First-principles data

Crystal  Symmetry  Case  Functional  Remark  Result
CaLa2Rh4Sn3  P-4m2  -  r2SCAN  -  colour CIELAB (L*) 77; colour CIELAB (a*) -2; colour CIELAB (b*) 1; colour CIELAB (C*) 2
Al2Zn15La2  R-3m  -  r2SCAN  -  width of hyperbolic range 0.00 eV; mean interband ε2 from 800 to 2500 nm 46
CdTe  F-43m  Ti migration by the vacancy mechanism, zinc-blende, on Cd's site, paired with a vacancy of Cd, charge 0  r2SCAN  -  migration barrier (in all three dimensions) 1.28 eV; top of the highest hop in which the guest moves 1.28 eV
BaSrAg2Sb2Se6  Pm  -  LDA  -  electron effective mass 0.22 m_e
ThPr2S5  Pnma  -  r2SCAN  -  field gradient Vzz (Th) 15.1 ×10²¹ V/m²; field gradient's asymmetry (Th) 0.47; quadrupole coupling size (Th) 1136 MHz; highest NQR line (Th) 328 MHz
SnRhHf  Pnma  -  PBEsol+DMFT  -  largest lasting moment of a d shell in the paramagnet 0.069 μB; largest instantaneous moment of a d shell 1.194 μB; mass enhancement of the quasiparticles 1.058
AlSc2Ga2N5  R-3m  -  PBEsol  -  calculated smallest direct gap 1.488 eV
MgZn3Se4  P-43m  interstitial Zn  r2SCAN with HSE06 band edges  further charges may be stable  zero phonon line (hole capture at charge 0) 1.97 eV; relaxation energy (hole capture at charge 0) 0.32 eV; emission peak if radiative (hole capture at charge 0) 1.65 eV; emission width at 300 K (hole capture at charge 0) 0.32 eV
Zn3Rh4Zr  P4/mmm  -  r2SCAN  -  colour CIELAB (L*) 78; colour CIELAB (a*) -1; colour CIELAB (b*) 0.00; colour CIELAB (C*) 1
Heusler InPd2Dy  -  -  r2SCAN  -  states at the Fermi level per eV per atom of its element (Dy 5d) 0.61; states at the Fermi level per eV per atom of its element (Pd 4d) 0.23; states at the Fermi level per eV per atom of its element (In 5s) 0.046; states at the Fermi level per eV per atom of its element (In 5p) 0.61
BeZnS2  P-4m2  conduction electrons  HSE06 + spin-orbit coupling  -  Seebeck coefficient at 900 K (doping 1e+18 per cm³) -641 μV/K; Seebeck coefficient at 900 K (doping 1e+19 per cm³) -444 μV/K; Seebeck coefficient at 900 K (doping 1e+20 per cm³) -252 μV/K; Seebeck coefficient at 900 K (doping 1e+21 per cm³) -97 μV/K
V2Te2O9  P2_1/c  molybdenum dopant on a vanadium site, Wyckoff position 4e at (-0.0, 0.25, 0.04)  r2SCAN with HSE06 band edges  further charges may be stable  transition level above valence band (+1/0) 2.38 eV; transition level below conduction band (+1/0) 0.85 eV
Ir2Ni2V  C2/m  -  r2SCAN  -  magnetisation 0.13 T; spin polarisation at Fermi level 5 %
LiAl(SeO4)2  C2/m  -  r2SCAN shifted to the HSE06 gap  -  refractive index at 589 nm (at 14° from a) 1.74; refractive index at 589 nm (along b) 1.74; refractive index at 589 nm (at 16° from c) 1.77
PdRh  P3m1  -  r2SCAN  -  calculated band gap 0.00 eV
MgZnGa  C2/m  -  r2SCAN  -  field gradient Vzz (Mg) 0.25 ×10²¹ V/m²; field gradient's asymmetry (Mg) 0.70; quadrupole coupling size (Mg) 1.18 MHz; highest NQR line (Mg) 0.329 MHz; field gradient Vzz (Zn) 3.73 ×10²¹ V/m²; field gradient's asymmetry (Zn) 0.28